First-principles data

Crystal  Space group  Theory  Remark  Result
Ni11Pt20Cu4Au4Zn3  Cmmm, #65  r2SCAN meta-GGA  -  conventional cell volume (84 atoms) 1164 Å³
HfSeS  P3m1  r2SCAN+D3(BJ)  doubtful  conventional cell volume (Z = 2) 143.3 Å³
Fe5Ni6Ge  C2/m, #12  MACE-MPA-0 (machine-learned potential)  -  conventional cell volume (Z = 2) 276.5 Å³
WP  I4_1md, #109  r2SCAN+SOC  -  conventional cell volume 115.8 Å³; number of atoms in the cell 8
Hf2BBi  P6_3/mmc, #194  DFT (PBEsol)  -  conventional cell volume 150.1 Å³; number of formula units Z 2; volume per atom 18.76 Å³
Rb2AgNbSe4  Fddd, #70  PET-OMat-S (machine-learned potential)  -  conventional cell volume 2198 Å³; number of atoms in the cell 64
PbClI  P3m1, #156  rev-vdW-DF2  -  conventional cell volume 108.8 Å³; number of formula units Z 1; volume per atom 36.26 Å³
W2B  I4/mcm, #140  r2SCAN meta-GGA  -  conventional cell volume 147.1 Å³; number of atoms in the cell 12